{"formula": "C6H7IO3", "sg": "#4", "xc": "r2SCAN+rVV10", "average Bader volume of C [Å3]": 8.2, "average Bader volume of H [Å3]": 4.9, "average Bader volume of O [Å3]": 16.2, "average Bader volume of I [Å3]": 41.1}
{"formula": "MoTeSe/MoxW1−xSe2 (x = 0.25) bilayer", "xc": "HSE06 with r2SCAN's spin-orbit shift", "theoretical energy gap of Mo0.25W0.75Se2 [eV]": 1.74, "theoretical energy gap of MoTeSe [eV]": 1.59}
{"formula": "GaSe2", "sg": "P-1", "xc": "an optimally tuned hybrid (PBE-based, with a spin-orbit correction)", "offset of the lowest direct gap above the band gap, calculated with the optimally tuned hybrid [eV]": 0.03}
{"formula": "Y4CNS2", "sg": "#10", "xc": "LAK", "theoretical band gap E_g [eV]": 0.00}
{"formula": "Sc4RuZn3", "sg": "P4/mmm", "xc": "r²SCAN", "plasma frequency [eV]": 4.63, "rms Fermi velocity ⟨v_F²⟩^(1/2) [×10⁵ m/s]": 4.94, "ρλ [×10⁻¹⁶ Ω m²]": 11.9, "minimum plasma frequency [eV]": 4.57, "maximum Drude plasma frequency [eV]": 4.76, "ρλ product along the best axis [×10⁻¹⁶ Ω m²]": 11.5}
{"formula": "SrAl2Se4", "sg": "#97", "xc": "r²SCAN", "lowest Γ-point phonon frequency excluding acoustic modes (imaginary reported as negative) [cm⁻¹]": 48.88, "average lattice thermal conductivity at 300 K [W/m·K]": 2.201, "in-plane (⊥ c) lattice thermal conductivity at 300 K [W/m·K]": 1.163, "κ_L along the c axis at 300 K [W/m·K]": 4.279, "direction-averaged lattice contribution to the thermal conductivity at 300 K with every element isotopically pure [W/m·K]": 2.237}
{"formula": "RbNaSiS3", "sg": "P-1", "xc": "r2SCAN+rVV10", "average Bader volume of Rb [Å3]": 27.8, "average Bader volume of Na [Å3]": 10.1, "average Bader volume of Si [Å3]": 5.9, "average Bader volume of S [Å3]": 36.5}
{"formula": "trigonal yttrium oxyfluoride", "case": "N-on-O substitution", "xc": "DD-RSH-CAM", "zero-phonon line energy E_ZPL for capture of an electron by the defect with charge 0 [eV]": 4.61, "lattice reorganization energy λ (e⁻ capture, initial q = 0) [eV]": 1.38, "mean phonon energy of the q → q − 1 electron-capture transition with q = 0 [meV]": 49, "Huang–Rhys factor (lower bound) for electron capture in the 0 charge state": 27.9, "classical barrier for electron capture by multiphonon emission at a center of charge 0 [eV]": 1.89, "peak photon energy emitted if electron capture by the 0 charge state is radiative [eV]": 3.23}
{"formula": "ordered Sr0.5Ca0.5Ir2", "sg": "#216", "xc": "r²SCAN", "bulk modulus K [GPa]": 169}
{"formula": "Zr3Cu4Sn4", "sg": "#71", "xc": "r²SCAN", "R(450 nm) [%]": 51, "R(550 nm) [%]": 53, "R(633 nm) [%]": 51, "R(650 nm) [%]": 51}
{"formula": "Cs2LiBiBr6", "sg": "#225", "xc": "r2SCAN+rVV10", "highest NQR transition frequency for Br [MHz]": 85.2}
{"formula": "Ba2LaRhO6", "sg": "#225", "xc": "r²SCAN", "Ba-5d N(E_F) per eV per Ba atom": 0.073, "La-5d N(E_F) per eV per La atom": 0.11, "La-4f N(E_F) per eV per La atom": 0.040, "Rh-4d N(E_F) per eV per Rh atom": 1.97, "O-2p N(E_F) per eV per O atom": 0.23}
{"formula": "Lu4(Te4O10)(SO4)4", "sg": "#2", "xc": "r²SCAN", "elastic stiffness constant C11 [GPa]": 71.3, "elastic stiffness constant C12 [GPa]": 37.3, "elastic stiffness constant C13 [GPa]": -8.2, "elastic stiffness constant C22 [GPa]": 76.6, "elastic stiffness constant C23 [GPa]": 2.6, "elastic stiffness constant C33 [GPa]": 94.1}
{"formula": "Sr3Al2Sn2", "sg": "#71", "xc": "HSE06+SOC", "undoped conductivity σ along lattice vector c divided by scattering time τ at 300 K [×10¹⁸ per Ω m s]": 18, "undoped conductivity σ along lattice vector c divided by scattering time τ at 600 K [×10¹⁸ per Ω m s]": 17, "undoped conductivity σ along lattice vector c divided by scattering time τ at 900 K [×10¹⁸ per Ω m s]": 17}
{"formula": "LaY3", "sg": "#194", "xc": "r²SCAN", "magnetic moment [μ_B/atom]": 0.68}
{"formula": "(100) LaNiGe3 surface", "sg": "#107", "case": "8.7 Å slab", "xc": "PBEsol+DMFT", "largest persistent d-electron local moment in the paramagnet [μ_B]": 0.031, "largest instantaneous d-shell magnetic moment [μ_B]": 0.988, "QP mass enhancement": 1.066}